{"formula": "Pd3In", "sg": "Pm-3m", "xc": "PET-MAD-S 1.6 (machine-learned potential)", "conventional cell volume (4 atoms) [Å³]": 63.98, "volume per atom [Å³]": 16.00}
{"formula": "ZrAuGa", "sg": "F-43m", "xc": "PET-OMat-S (machine-learned potential)", "conventional cell volume (Z = 4) [Å³]": 250.5}
{"formula": "monoclinic V4CSe5", "sg": "C2/m", "xc": "r2SCAN meta-GGA", "conventional cell volume [Å³]": 358.4, "number of formula units Z": 2}
{"formula": "tetragonal Cu4OCl2", "sg": "I4/mmm", "xc": "DFT (PBEsol)", "conventional cell volume (14 atoms) [Å³]": 201.0, "volume per atom [Å³]": 14.36}
{"formula": "cubic Nb6SnSb", "sg": "Pm-3", "xc": "r2SCAN meta-GGA", "conventional cell volume (8 atoms) [Å³]": 148.3}
{"formula": "TaGe", "sg": "F-43m", "xc": "DFT (PBE)", "conventional cell volume (8 atoms) [Å³]": 201.3}
{"formula": "L12 PtPd3", "xc": "mBEEF", "conventional cell volume (Z = 1) [Å³]": 58.50}
{"formula": "trigonal FrCaBiCl6", "sg": "P312", "xc": "r2SCAN+rVV10", "conventional cell volume [Å³]": 335.1, "number of atoms in the cell": 9, "volume per atom [Å³]": 37.23}
{"formula": "tetragonal CdFe2Se4", "sg": "I-4", "xc": "r2SCAN meta-GGA", "conventional cell volume [Å³]": 360.1, "number of atoms in the cell": 14}
{"formula": "tetragonal NaLiH2", "sg": "P4/mmm", "xc": "DFT (PBE)", "conventional cell volume [Å³]": 45.56, "number of atoms in the cell": 4}
{"formula": "Cd2Hg3S2Se3", "sg": "Cm", "xc": "Stillinger-Weber (force field)", "conventional cell volume [Å³]": 534.6, "number of formula units Z": 2}
{"formula": "hexagonal Ga2BiBr", "sg": "P-6m2", "xc": "DFT-LDA", "conventional cell volume [Å³]": 231.6, "number of formula units Z": 2, "volume per atom [Å³]": 28.94}
{"formula": "orthorhombic CsSc3O5", "sg": "Amm2", "xc": "r2SCAN meta-GGA", "conventional cell volume (18 atoms) [Å³]": 279.5}
{"formula": "tetragonal ZrNbSi", "sg": "I4/mmm", "xc": "r2SCAN meta-GGA", "conventional cell volume [Å³]": 217.4, "number of atoms in the cell": 12}
{"formula": "monoclinic RuCo5Ni", "sg": "Cm", "xc": "PET-OMat-S (machine-learned potential)", "conventional cell volume [Å³]": 158.4, "number of atoms in the cell": 14}
{"formula": "monoclinic TiTa2C3", "sg": "C2/m", "xc": "TM", "conventional cell volume (12 atoms) [Å³]": 128.7, "volume per atom [Å³]": 10.73}